Simulation summary

crystal  method  remark  k_min(300 K) in the Cahill-Pohl model [W m-1 K-1]  high-temperature amorphous limit of thermal conductivity (Cahill–Pohl) [W m-1 K-1]  longitudinal sound velocity [km s⁻¹]  shear sound velocity [km s⁻¹]
(TiO2)0.789(Nb2O5)0.114(SiO2)0.069(La2O3)0.029 glass  r2SCAN+rVV10  a learned potential made the glass  1.1  1.2  5.73  3.13
(La2O3)0.333(SrO)0.667 glass  r2SCAN+rVV10  a learned potential made the glass  0.60  0.63  4.03  2.03
(ZrO2)0.675(Bi2O3)0.325 glass  r2SCAN+rVV10  a learned potential made the glass  0.67  0.71  3.77  2.09
(La2O3)0.29(TeO2)0.71 glass  r2SCAN+rVV10  a learned potential made the glass  0.57  0.59  3.37  1.84
P13Te76Se11 glass  r2SCAN+rVV10  a learned potential made the glass; its conductivities tend to be high  0.24  0.24  2.20  1.18
Ge28Sb17Se55 glass  r2SCAN+rVV10  a learned potential made the glass; its conductivities tend to be high  0.30  0.31  2.48  1.35
Hf0.65Al0.2Si0.15O0.76N0.76 glass  r2SCAN+rVV10  a learned potential made the glass  0.99  1.1  5.13  2.77
As22Se78 glass  r2SCAN+rVV10  a learned potential made the glass; its conductivities tend to be high  0.23  0.24  2.01  1.06
amorphous Si64Ge31P5 oxide  r2SCAN+rVV10  a learned potential made the glass; the cells have voids  0.91  1.0  5.01  3.03
(TiO2)0.718(Ta2O5)0.282 glass  r2SCAN+rVV10  a learned potential made the glass  0.96  1.1  4.93  2.66
amorphous Al78Si22 oxynitride with 50% N  r2SCAN+rVV10  a learned potential made the glass  1.5  2.2  8.96  5.09
Si29C35N36 glass (at.%, 2.783 g/cc)  r2SCAN+rVV10  a learned potential made the glass  1.6  2.6  10.3  5.98
(In2O3)0.587(SiO2)0.286(SnO2)0.127 glass  r2SCAN+rVV10  a learned potential made the glass  0.91  1.0  5.01  2.53
amorphous Si41H38N21 at 2.170 g/cm³  r2SCAN+rVV10  a learned potential made the glass  1.3  1.7  7.13  4.04
amorphous Ge84Pb16 oxide  r2SCAN+rVV10  a learned potential made the glass  0.63  0.66  3.43  1.96
amorphous Si86Zn14 oxide  r2SCAN+rVV10  a learned potential made the glass  0.99  1.1  5.45  3.30
amorphous Sn53Si27Ga20 oxide  r2SCAN+rVV10  a learned potential made the glass  0.97  1.1  5.16  2.79
Si88N12 glass (at.%, 2.424 g/cc)  r2SCAN+rVV10  a learned potential made the glass  1.1  1.4  8.02  4.59
amorphous Ga50Zn50 oxide  r2SCAN+rVV10  a learned potential made the glass  0.98  1.1  5.20  2.67
amorphous Si71K29 oxide  r2SCAN+rVV10  a learned potential made the glass  0.79  0.86  4.51  2.69
(Al2O3)0.471(SrO)0.324(HfO2)0.103(SiO2)0.103 glass  r2SCAN+rVV10  a learned potential made the glass  1.1  1.2  5.89  3.14
(SnO2)0.437(ZnO)0.414(In2O3)0.149 glass  r2SCAN+rVV10  a learned potential made the glass  0.93  1.0  4.99  2.55
amorphous Sb27As17Ge12Se44  r2SCAN+rVV10  a learned potential made the glass; its conductivities tend to be high  0.28  0.29  2.37  1.28
Si0.79Ca0.21O0.971N0.546 glass  r2SCAN+rVV10  a learned potential made the glass  1.2  1.5  7.06  3.97
(HfO2)0.77(TiO2)0.23 glass  r2SCAN+rVV10  a learned potential made the glass  0.97  1.1  5.04  2.57
(TiO2)0.645(Bi2O3)0.29(GeO2)0.065 glass  r2SCAN+rVV10  a learned potential made the glass  0.75  0.80  4.01  2.14
(SnO2)0.772(Ga2O3)0.087(MgO)0.141 glass  r2SCAN+rVV10  a learned potential made the glass  1.0  1.1  5.45  2.81
amorphous Hf94Mg6 oxide  r2SCAN+rVV10  a learned potential made the glass  0.93  1.0  4.90  2.50
a-Si₀.₉₃La₀.₀₇OxNy (N/(N+O) = 0.63)  r2SCAN+rVV10  a learned potential made the glass  1.4  1.8  8.06  4.61
(TiO2)0.837(Ta2O5)0.163 glass  r2SCAN+rVV10  a learned potential made the glass  1.0  1.2  5.27  2.80
(Ta2O5)0.702(HfO2)0.246(Al2O3)0.053 glass  r2SCAN+rVV10  a learned potential made the glass  0.75  0.80  3.94  2.18
(SiO2)0.817(La2O3)0.124(Al2O3)0.059 glass  r2SCAN+rVV10  a learned potential made the glass  0.94  1.1  5.20  2.89